rhombohedral MoS2(0001)/Ta2O5(100) by r2SCAN+rVV10 with HSE06 band edges → valence band offset E_v(MoS2) − E_v(Ta2O5) 2.87 eV, conduction band offset E_c(MoS2) − E_c(Ta2O5) -0.40 eV
In2GeS (101) surface (I-42d) by r²SCAN → specific surface energy 0.6 J/m2
P-62m CaAgAs(0001) on P-3m1 HfS2(0001) by r2SCAN+rVV10 → work of interfacial separation 0.721 J/m2, shortest nearest-neighbour distance across the interface 2.78 angstrom
Ta10W (C2/m) by r²SCAN → avg. Bader vol. (Ta) 17.5 Å³, avg. Bader vol. (W) 20.5 Å³
GeTeSe (Immm) by r2SCAN + spin-orbit coupling (remark: The undoped crystal's own electrons and holes change the coefficient by 10 μV/K or more up to 10²¹ per cm³ at 300 K, up to 10²¹ at 600 K and up to 10²¹ at 900 K, and the second set's often at heavier doping and lower temperature too. Those values hang on the overlap, and on giving electrons and holes the same relaxation time. r2SCAN can close a real gap) → Seebeck coefficient along a at zero doping and T = 300 K 18 μV/K, Seebeck coefficient along a at zero doping and T = 600 K 31 μV/K, Seebeck coefficient along a at zero doping and T = 900 K 38 μV/K, thermoelectric power of the undoped crystal parallel to the b axis at 300 K -18 μV/K, thermoelectric power of the undoped crystal parallel to the b axis at 600 K -34 μV/K, thermoelectric power of the undoped crystal parallel to the b axis at 900 K -50 μV/K
ZnF2·4H2O (Pca2_1) by r2SCAN+rVV10 → electron band mass 0.50 m0
Sc3Mg3In2 (Pm) by r²SCAN → volume-normalised absorption cross-section of a small spherical particle in water over 400–700 nm 18 μm²/μm³, volume-normalised absorption cross-section of a small spherical particle in water over 700–1350 nm 5.3 μm²/μm³
RhPt3B4 (C222) by AM05 (remark: doubtful: it includes the strain energy of another functional's geometry) → alloy formation enthalpy from the I4/mmm parent compounds PtB and RhB -13.11 meV per atom
Ba2CuMoO6 (I4/mmm) by r2SCAN+U → antiferromagnetic-to-paramagnetic transition temperature 41 K, T_MFA 85 K, Weiss temperature θ_W -92 K, magnon band width 46 meV, largest spin-wave velocity 38 km/s
alpha-TeO2 (P41212) by PBE → enthalpy of formation -1.0 eV/atom; vs measured: formation enthalpy = -77.3 kcal/mol (298 K)
Hf2MoZn2 (Cmmm), W substituting for Mo, 1 in 7 by PET-OMat-S (machine-learned potential) → substitution energy E_sub 0.3 eV
anatase titanium(IV) oxide (I4_1/amd), silver at an interstitial site by DD-RSH-CAM (remark: further charges may be stable) → zero-phonon line for hole capture in charge state +1 2.44 eV, reorganization energy for hole capture by the q = +1 defect 1.11 eV, avg. phonon energy (h⁺ capture at q = +1) 67 meV, lower-bound estimate of the Huang–Rhys parameter S for hole trapping in charge state +1 16.5, crossing-point barrier for nonradiative multiphonon hole capture by the center in charge state +1 0.40 eV, photoluminescence peak energy for radiative recombination of a valence-band hole with the defect in charge state +1 1.33 eV